LiSb4Te7 in P-3m1 was studied in G0W0 from r2SCAN, where its narrowing of the bands at the Fermi level by G0W0 from r2SCAN equals -1 %, its occupied bandwidth by G0W0 from r2SCAN equals 5.53 eV and its quasiparticle weight Z at the Fermi level by G0W0 from r2SCAN equals 0.717.